First-principles data

r2SCAN run on CrCm6Si2S14 (P3) finished: calculated E_g (with SOC) = 0.45 eV
r2SCAN run on PdGe2 (Pnnm) finished: free-carrier plasma energy without interband screening = 5.30 eV, minimum unscreened plasma energy over polarizations = 4.52 eV, energy of the lowest-lying plasmon = 16.66 eV, solar absorptivity of the opaque material = 42 %, light transmittance τ_v of a 10 nm layer = 18 %, spectral extent of optical hyperbolicity = 0.00 eV
r2SCAN run on Cs4KLiGa2F12 (R-3m) finished: formation energy per atom = -3.09 eV per atom
r2SCAN run on cubic TaIr₇ intermetallic (Fm3̄m) finished: d_NN(Ir–Ir) = 2.74 Å, shortest Ta–Ir bond length = 2.74 Å
optB88-vdW run on tetragonal Rh₅GaP (rhodium gallium phosphide) (P4/mmm) finished: formation energy per atom = -0.37 eV per atom
r2SCAN+rVV10 run on trigonal Br₂CY₂ (P3̄m1) finished: ⟨V_Bader⟩(Y) = 14.4 Å3, ⟨V_Bader⟩(C) = 21.5 Å3, ⟨V_Bader⟩(Br) = 34.0 Å3
r2SCAN run on melilite-type Be₂Dy₂GeO₇ finished: shortest Be–O bond length = 1.56 Å, shortest Ge–O bond length = 1.74 Å, shortest Dy–O bond length = 2.25 Å
PBEsol run on hexagonal GdInO₃ (gadolinium indium oxide) (P6₃cm) finished: electronic dielectric constant = 4.75, ionic permittivity = 9.46, refractive index = 2.18, double refraction = 0.022, electronic zero-frequency reflectivity R(0) = 0.137, α_e = 9.43 Å³ per formula unit
r2SCAN+U+rVV10 run on tetragonal LiTlMnBr₄ (lithium thallium manganese bromide) (I4̄) finished: net magnetization = 0.00 μ_B/atom
r2SCAN run on monoclinic K₃EuV₂O₈ (potassium europium vanadium oxide) (P2₁/m) finished: highest phonon frequency ω_max = 938 cm-1, maximum longitudinal phonon frequency at the Gamma point = 938 cm-1, arithmetic mean of the phonon frequencies = 322 cm-1, Θ_D from the first moment of the phonon DOS = 619 K, largest gap in the vibrational density of states (VDOS) = 319 cm-1, zero-point energy = 60.0 meV/atom
r2SCAN run on rhombohedral LaAgAl₄Ge₂ (lanthanum silver aluminum germanide) (R3̄m) finished: electric field gradient V_zz at Ge = -2.91 ×10²¹ V/m², quadrupole asymmetry parameter for germanium = 0.00, unsigned quadrupole coupling constant (QCC) of Ge = 13.8 MHz, maximum germanium nuclear quadrupole resonance (NQR) frequency = 2.30 MHz
r2SCAN run on ZrCuSiAs-type AsCaFFe, 300 K finished: median speed of the phonons responsible for heat conduction along the easiest heat-flow direction = 1.8 km s⁻¹, median lifetime of heat-carrying phonons along the direction of highest thermal conductivity = 7.0 ps
HSE06 + SOC run on monoclinic GeIrTe (P2₁/c), conduction electrons finished: peak τ-scaled power factor σS²/τ at 300 K = 29 ×10¹⁰ W/(m K² s), peak τ-scaled power factor σS²/τ at 600 K = 63 ×10¹⁰ W/(m K² s), peak τ-scaled power factor σS²/τ at 900 K = 81 ×10¹⁰ W/(m K² s)
r2SCAN run on tetragonal SrAl₄ intermetallic (I4/mmm) finished: crystal density = 2.92 g/cc [lab value: density 2.948 g/cm³ (X-ray density)]
r2SCAN+U shifted to the HSE06 gap run on monoclinic Cl₂Cs₂I₄U (C2/m) finished: calculated E_onset − E_g = 0.22 eV, threshold energy for direct absorption of 10 per micrometer = 4.35 eV, α_dir(589 nm) = 0.00 per μm, ideal solar cell efficiency for a 0.5 μm thick absorber with direct absorption only = 5.6 %
r2SCAN+rVV10 run on monoclinic Ca₂ZnSb₂ (calcium zinc antimonide) (P2₁/c) finished: calculated smallest valence-to-conduction band separation at the same k-point = 0.58 eV, calculated E_g (with SOC) = 0.38 eV